Simulation summary

Task: estimate the r2SCAN meta-GGA result for BaNi5P2 (Immm).
Answer: energy above the convex hull 116 meV per atom, cohesive energy 4.51 eV per atom, density of states at the Fermi energy 0.70 per eV per atom, Sommerfeld constant without mass enhancement 13.20 mJ/(mol K²) and calculated density 7.00 g/cc

Q: What does r2SCAN meta-GGA give for Gd3Ni8Sn4 (P63mc)?
A: The energy above the convex hull is 3 meV per atom, the cohesive energy is 4.60 eV per atom, the density of states at the Fermi energy is 0.85 per eV per atom, the Sommerfeld constant without mass enhancement is 30.0 mJ/(mol K²), the calculated density is 9.28 g/cc and the ΔHf (incl. SOC) is -0.443 eV per atom.

Task: estimate the r2SCAN meta-GGA result for Y2MgZr (P4/mmm).
Answer: energy above the convex hull 65 meV per atom, cohesive energy 3.90 eV per atom, density of states at the Fermi energy 0.62 per eV per atom, Sommerfeld constant without mass enhancement 5.84 mJ/(mol K²) and calculated density 4.34 g/cc

Task: estimate the PBEsol+DMFT result for CoPt (001) (P4/nmm) (14.4 Å film).
Answer: electronic specific heat coefficient 46.02 mJ/(mol K²)

Task: estimate the PBEsol+DMFT result for WCr2PtC (P4/mmm).
Answer: electronic specific heat coefficient 23.680 mJ/(mol K²)

Task: estimate the r²SCAN, harmonic, at constant volume result for Nb3B4 (Immm).
Answer: isochoric heat capacity at 298 K from r2SCAN harmonic lattice dynamics 121.1 J/(mol K)

Q: What does r2SCAN meta-GGA give for SrTi2Sb2O (P4/mmm)?
A: The energy above the convex hull is 0.0 meV per atom, the cohesive energy is 4.71 eV per atom, the density of states at the Fermi energy is 0.10 per eV per atom, the Sommerfeld constant without mass enhancement is 1.44 mJ/(mol K²), the calculated density is 5.53 g/cc and the ΔHf (incl. SOC) is -1.526 eV per atom.

Q: What does r2SCAN meta-GGA give for La3AgAl (C2/m)?
A: The energy above the convex hull is 36 meV per atom, the cohesive energy is 3.92 eV per atom, the density of states at the Fermi energy is 0.88 per eV per atom, the Sommerfeld constant without mass enhancement is 10.35 mJ/(mol K²) and the calculated density is 6.25 g/cc.

Q: What does r2SCAN meta-GGA give for Ti4NbPd3 (P4/mmm)?
A: The energy above the convex hull is 50 meV per atom, the cohesive energy is 5.08 eV per atom, the density of states at the Fermi energy is 0.79 per eV per atom, the Sommerfeld constant without mass enhancement is 14.96 mJ/(mol K²) and the calculated density is 7.78 g/cc.

Q: What does r²SCAN+rVV10, harmonic give for CuGe2As3 (Cc)?
A: The high-to-low edge ratio of the lowest-lying vibrational band gap at the r2SCAN level (1 if no gap opens) is 1, the ZPVE (r²SCAN) is 33.1 meV per atom and the lattice vibrational entropy (r2SCAN, T = 298 K) is 197.4 J/(mol K).

Q: What does r²SCAN+rVV10 give for glassy C37Si32N31 (2.604 g/cc) (remark: a learned potential made the glass)?
A: The vibrational entropy S_vib at 300 K is 1.140 k_B per atom and the zero-point energy (ZPE) is 120 meV per atom.

Q: What does PBEsol+DMFT give for Y2Ni2Te (P-6m2) (-1% biaxial strain in the (0001) plane)?
A: The electronic specific heat coefficient is 15.435 mJ/(mol K²).

Q: What does r²SCAN+rVV10 give for Dy2HoIn3Te6 (C2/m) (remark: 4f levels left out)?
A: The energy above the convex hull is 20 meV per atom, the density of states at the Fermi energy is 0.017 per eV per atom, the Sommerfeld constant without mass enhancement is 0.5 mJ/(mol K²), the calculated density is 6.72 g/cc and the ΔHf (incl. SOC) is -1.118 eV per atom.

Task: estimate the r2SCAN meta-GGA result for La3Au9Ga2 (Immm).
Answer: energy above the convex hull 74 meV per atom, cohesive energy 4.11 eV per atom, density of states at the Fermi energy 0.53 per eV per atom, Sommerfeld constant without mass enhancement 17.5 mJ/(mol K²), calculated density 12.8 g/cc and ΔHf (incl. SOC) -0.679 eV per atom

Q: What does PBEsol+DMFT give for Sr2CoCuP2 (P-6m2)?
A: The electronic specific heat coefficient is 23.280 mJ/(mol K²).

Task: estimate the r2SCAN meta-GGA result for LaMg2NiAl (P4/mmm).
Answer: energy above the convex hull 96 meV per atom, cohesive energy 3.39 eV per atom, density of states at the Fermi energy 0.24 per eV per atom, Sommerfeld constant without mass enhancement 2.85 mJ/(mol K²) and calculated density 4.22 g/cc

Task: estimate the r2SCAN meta-GGA result for IrRu3 (P63/mmc).
Answer: directionally averaged linear coefficient of thermal expansion (CTE) at 300 K 5.967 ppm/K, overall Grueneisen parameter (T = 300 K) 2.195, molar heat capacity at constant pressure and 300 K 96.04 J/(mol K) and S(298.15 K) 117.32 J/(mol K)

Q: What does r2SCAN meta-GGA give for ThRuIn (C2/m)?
A: The energy above the convex hull is 0.0 meV per atom, the cohesive energy is 5.46 eV per atom, the density of states at the Fermi energy is 0.44 per eV per atom, the Sommerfeld constant without mass enhancement is 3.09 mJ/(mol K²), the calculated density is 10.67 g/cc and the ΔHf (incl. SOC) is -0.578 eV per atom.

Task: estimate the r²SCAN, harmonic, at constant volume result for Fe6GaB2 (Immm).
Answer: isochoric heat capacity at 298 K from r2SCAN harmonic lattice dynamics 189.9 J/(mol K)

Q: What does PBEsol+DMFT give for CuV2Se4 (C2/m)?
A: The electronic specific heat coefficient is 26.789 mJ/(mol K²).

Q: What does PBEsol+DMFT give for TaRh (P4/mmm)?
A: The electronic specific heat coefficient is 3.600 mJ/(mol K²).

Q: What does r2SCAN meta-GGA give for ScHfZr2O (P4/mmm)?
A: The energy above the convex hull is 99 meV per atom, the cohesive energy is 6.13 eV per atom, the density of states at the Fermi energy is 0.96 per eV per atom, the Sommerfeld constant without mass enhancement is 11.35 mJ/(mol K²), the calculated density is 7.61 g/cc and the ΔHf (incl. SOC) is -1.207 eV per atom.

Q: What does r2SCAN meta-GGA give for V2CrNi (P4/mmm)?
A: The energy above the convex hull is 63 meV per atom, the cohesive energy is 4.44 eV per atom, the density of states at the Fermi energy is 0.53 per eV per atom, the Sommerfeld constant without mass enhancement is 5.04 mJ/(mol K²) and the calculated density is 7.08 g/cc.

Q: What does r2SCAN meta-GGA give for Cr3N2 (R-3c)?
A: The energy above the convex hull is 233 meV per atom, the cohesive energy is 4.46 eV per atom, the density of states at the Fermi energy is 0.36 per eV per atom, the Sommerfeld constant without mass enhancement is 4.20 mJ/(mol K²) and the calculated density is 6.21 g/cc.

Task: estimate the PBEsol+DMFT result for CaLaCo4P4 (101) (P4/mmm) (7.1 Å film).
Answer: electronic specific heat coefficient 15.51 mJ/(mol K²)

Task: estimate the r2SCAN meta-GGA result for La2Pt3CuSi4 (P-4m2).
Answer: energy above the convex hull 0.0 meV per atom, cohesive energy 5.81 eV per atom, density of states at the Fermi energy 0.40 per eV per atom, Sommerfeld constant without mass enhancement 9.3 mJ/(mol K²), calculated density 9.55 g/cc and ΔHf (incl. SOC) -1.056 eV per atom

Task: estimate the r2SCAN meta-GGA result for CaRu2AsP (I4mm).
Answer: energy above the convex hull 0.0 meV per atom, cohesive energy 5.07 eV per atom, density of states at the Fermi energy 0.26 per eV per atom, Sommerfeld constant without mass enhancement 3.05 mJ/(mol K²) and calculated density 6.75 g/cc

Task: estimate the r²SCAN+U result for La2CoIrO6 (P21/c).
Answer: vibrational entropy S_vib at T = 50 K 18 J/(mol K), vibrational entropy S_vib at T = 100 K 64 J/(mol K), vibrational entropy S_vib at T = 200 K 157 J/(mol K), vibrational entropy S_vib at T = 298 K 233 J/(mol K), vibrational entropy S_vib at T = 600 K 389 J/(mol K) and vibrational entropy S_vib at T = 1000 K 513 J/(mol K)

Q: What does r2SCAN meta-GGA give for NdZnAsO (P4/nmm)?
A: The heat capacity Cv at 50 K is 28.4 J/(mol K), the heat capacity Cv at 100 K is 57.2 J/(mol K), the heat capacity Cv at 200 K is 81.2 J/(mol K), the heat capacity Cv at 298 K is 90.0 J/(mol K), the heat capacity Cv at 600 K is 97.2 J/(mol K) and the heat capacity Cv at 1000 K is 98.8 J/(mol K).

Task: estimate the r²SCAN, harmonic result for CaIn7 (Fm-3m).
Answer: lattice vibrational entropy (r2SCAN, T = 298 K) 428.8 J/(mol K), r2SCAN frequency of the highest-lying Γ phonon before the LO-TO correction 183 cm-1, r2SCAN most negative phonon frequency (0 if no imaginary modes) 0 cm-1, r2SCAN frequency of the lowest optical mode at Γ (negative values denote imaginary frequencies) 16 cm-1, first moment of the normalized r2SCAN phonon density of states 77 cm-1 and ZPVE (r²SCAN) 14.3 meV per atom

Q: What does r2SCAN meta-GGA give for Cs3Ir2H9 (P63/mmc)?
A: The heat capacity Cv at 50 K is 94 J/(mol K), the heat capacity Cv at 100 K is 116 J/(mol K), the heat capacity Cv at 200 K is 148 J/(mol K), the heat capacity Cv at 298 K is 185 J/(mol K), the heat capacity Cv at 600 K is 259 J/(mol K) and the heat capacity Cv at 1000 K is 302 J/(mol K).

Q: What does r2SCAN meta-GGA give for Sr3Al2Si3 (Cmcm)?
A: The energy above the convex hull is 102 meV per atom, the cohesive energy is 3.71 eV per atom, the density of states at the Fermi energy is 0.42 per eV per atom, the Sommerfeld constant without mass enhancement is 7.92 mJ/(mol K²) and the calculated density is 3.23 g/cc.